Compound & Space group & Theory & Magnetic moment per formula unit [μB] \\
\hline
Mn3GaN & Pm-3m & PBEsol & 2.80 \\